Computed values

When Ag2CdSnSe2S2 (space group #42) is calculated with r2SCAN + spin-orbit coupling (remark: The undoped crystal's own electrons and holes change the coefficient by 10 μV/K or more up to 10¹⁹ per cm³ at 600 K and up to 10²⁰ at 900 K, and the second set's often at heavier doping and lower temperature too. Those values, of which some even have their sign reversed, hang on the gap, and on giving electrons and holes the same relaxation time. r2SCAN usually makes a gap too narrow. HSE06 gives these bands a gap of 0.91 eV), the conductivity-to-relaxation-time ratio (undoped, c direction, 300 K) is 0.0016 ×10¹⁸ per Ω m s, the conductivity-to-relaxation-time ratio (undoped, c direction, 600 K) is 0.13 ×10¹⁸ per Ω m s and the conductivity-to-relaxation-time ratio (undoped, c direction, 900 K) is 0.69 ×10¹⁸ per Ω m s.
We ran r²SCAN on NiAu4Zn2 (space group I4/mmm) and found that its modulus of the zinc nuclear quadrupole coupling e²Qq/h is 12.8 MHz and its highest pure quadrupole resonance frequency of zinc is 3.72 MHz.
When the (100) surface of NbNi4Rh (space group #216) (terminated by 2 Ni, with Nb beneath) is calculated with r²SCAN, the E_vac − E_F is 4.68 eV.
We ran r2SCAN+rVV10 on C6H7NS (space group Pc) and found that its electron density-of-states effective mass is 3.0 mₑ, its effective density of states for electrons at T = 300 K is 1.3e+20 cm⁻³, its energy separation between the two lowest conduction bands is 0.66 eV, its m_h* is 4.0 mₑ, its effective hole mass for density of states calculations is 5.9 mₑ and its effective density of states in the valence band at 300 K is 3.6e+20 cm⁻³.
We ran r²SCAN on Ag3CuSb3Se8 (space group #166) and found that its V_zz at the Ag nucleus is 0.96 ×10²¹ V/m², its asymmetry parameter η of the Ag EFG tensor is 0.38, its V_zz at the Cu nucleus is -0.79 ×10²¹ V/m², its asymmetry parameter η of the Cu EFG tensor is 0.00, its modulus of the copper nuclear quadrupole coupling e²Qq/h is 4.21 MHz and its highest pure quadrupole resonance frequency of copper is 2.11 MHz.
When the (103) surface of Ca3Mn2O6 (space group #139) (Ca-terminated, with 2 O beneath) is calculated with r2SCAN+U, the vertical relaxation of surface calcium (negative towards the centre of the slab) is -0.42 Å.
We ran r2SCAN+rVV10 on AgInSn2Se6 (space group #15) and found that its ΔE_hull is 108 meV/atom, its energy of cohesion is 3.25 eV/atom, its density ρ is 5.42 g/cm³ and its spin-orbit-corrected formation energy per atom is -0.355 eV/atom.
When YAgO2 (space group #166) is calculated with SevenNet-l3i5 (machine-learned potential), the volume is 17.1 A^3/atom.
When the (10-1) surface of CuSnF6 (space group P-1) (ending in half a plane of F over 2 F and CuSn) is calculated with r²SCAN, the vertical relaxation of surface fluorine (negative towards the centre of the slab) is 0.07 Å.
When ScBeB2 (space group Cmcm) (spin-orbit: if heavy) is calculated with anisotropic Eliashberg theory in r2SCAN, the T_c (anisotropic Eliashberg, r2SCAN, any SOC correction included) is 0.0 K.
When Sr2Pd3Sb2 (space group #14) is calculated with r2SCAN+rVV10, the strontium 4d density of states at the Fermi energy per eV per strontium atom is 0.090, the palladium 4d density of states at the Fermi energy per eV per palladium atom is 0.13, the antimony 5s density of states at the Fermi energy per eV per antimony atom is 0.011 and the antimony 5p density of states at the Fermi energy per eV per antimony atom is 0.21.
When K3Na2TeO6 (space group #12) is calculated with HSE, the calculated band-gap energy is 0.68 eV.
When Cu2MgGeSe4 (space group #121) is calculated with r²SCAN, the NN Ge–Se separation is 2.40 Å, the NN Cu–Se separation is 2.41 Å and the NN Mg–Se separation is 2.59 Å.
We ran strained cells' stresses (r2SCAN+rVV10) on Sr4BiNTe (space group #107) and found that its longitudinal elastic modulus (AMSET input) is 75 GPa.
When holes in Sr3SnSe4 (space group #123) is calculated with r2SCAN + spin-orbit coupling (remark: The undoped crystal's own electrons and holes change the coefficient by 10 μV/K or more up to 10¹⁸ per cm³ at 900 K, and the second set's often at heavier doping and lower temperature too. Those values hang on the gap, and on giving electrons and holes the same relaxation time. r2SCAN usually makes a gap too narrow. HSE06 gives these bands a gap of 0.96 eV), the thermopower at 600 K for a doping level of 1e+18 cm⁻³ is 474 μV K⁻¹, the thermopower at 600 K for a doping level of 1e+19 cm⁻³ is 278 μV K⁻¹ and the thermopower at 600 K for a doping level of 1e+20 cm⁻³ is 95 μV K⁻¹.
We ran PBEsol+DMFT on the (101) surface of rutile VO2 (space group P42/mnm) (4.8 Å film) and found that its largest persistent d-electron local moment in the paramagnet is 0.599 μ_B, its instantaneous d-shell moment (maximum over sites) is 1.595 μ_B and its m*/m_band is 1.833.
When Rb3PbMn2F9 (space group P-3m1) is calculated with r2SCAN+U, the energy offset ΔE to the next same-spin valence band is 0.21 eV.
We ran r²SCAN on Zr4PtAl (space group #97) and found that its elastic tensor component C11 is 165 GPa, its elastic tensor component C12 is 108 GPa, its elastic tensor component C13 is 106 GPa, its elastic tensor component C33 is 155 GPa, its elastic tensor component C44 is 34.5 GPa and its elastic tensor component C66 is 6.5 GPa.
We ran r2SCAN shifted to the HSE06 gap on CaCN2 (space group #166) and found that its refractive index n (λ → ∞) is 1.83, its high-frequency relative permittivity is 3.36, its 589 nm refractive index is 1.87, its Δn(λ → ∞) is 0.562, its Δn at 589 nm is 0.610 and its V-number is 32.
When GdYCu2O4 (space group #164) is calculated with r²SCAN, the average Bader charge of Gd is 2.14 e, the average Bader charge of Y is 2.24 e, the average Bader charge of Cu is 0.54 e and the average Bader charge of O is -1.37 e.
We ran r²SCAN on Ca4AuSn3 (space group #123) and found that its ΔE_f is -0.73 eV/atom.
We ran r2SCAN+rVV10 on NaBeInF4 (space group P21/m) and found that its volume is 14.2 A^3/atom.
We ran r²SCAN on La2Zn3Al6 (space group #189) and found that its ΔE_f is -0.42 eV/atom.
When a sulfur vacancy (V_S) in C8H7KO2S (space group #14) (in equilibrium with the host's decomposition products) is calculated with r2SCAN+rVV10 with HSE06 band edges, the E_f(q = +2, E_F = E_VBM) is -0.08 eV, the E_f(q = +1, E_F = E_VBM) is 0.86 eV, the E_f(q = 0, E_F = E_VBM) is 2.56 eV and the E_f(q = -1, E_F = E_VBM) is 6.94 eV.
When Ta2VC2 (space group #166) is calculated with PBEsol+DMFT, the largest persistent d-electron local moment in the paramagnet is 0.107 μ_B, the instantaneous d-shell moment (maximum over sites) is 1.750 μ_B and the m*/m_band is 1.096.
We ran r2SCAN + spin-orbit coupling on electrons in SrInAsO (space group #186) and found that its highest power factor normalised by the relaxation time at 600 K with a Seebeck coefficient of magnitude no less than 100 microvolts per K is 4.7 ×10¹⁰ W/(m K² s) and its highest power factor normalised by the relaxation time at 900 K with a Seebeck coefficient of magnitude no less than 100 microvolts per K is 10 ×10¹⁰ W/(m K² s).
We ran r2SCAN+rVV10 shifted to the HSE06 gap on Sn2H3CPO3Cl2 (space group P-1) and found that its refractive index n (λ → ∞) is 1.93, its high-frequency relative permittivity is 3.72, its 589 nm refractive index is 1.99, its Δn(λ → ∞) is 0.111, its Δn at 589 nm is 0.136 and its V-number is 22.
When MnFe3V2(PO4)6 (space group #1) is calculated with r2SCAN+U, the bulk modulus is 153 GPa.
When a sulfur-on-tellurium antisite (S_Te) in Ba3SnTeS4 (space group #63) (Δμ at the growth limit of lowest defect ΔH_f) is calculated with r2SCAN+rVV10 with HSE06 band edges, the E_f(q = 0, E_F = E_VBM) is 0.31 eV and the E_f(q = -1, E_F = E_VBM) is 3.29 eV.
We ran r²SCAN on Sr3Mg3SeTeS4 (space group #5) and found that its direction-averaged hole mass m_h (harmonic mean) is 0.724 mₑ.
We ran r²SCAN on Mn5Ge (space group Cmmm) and found that its mean Bader atomic volume of manganese is 13.1 Å^3 and its mean Bader atomic volume of germanium is 18.0 Å^3.
When an arsenic vacancy (V_As) in Sb2AsS2 (space group #12) is calculated with r2SCAN+rVV10 with HSE06 band edges, the (+/-) thermodynamic transition level above the valence band edge is 0.52 eV and the (+/-) thermodynamic transition level below the conduction band edge is 0.12 eV.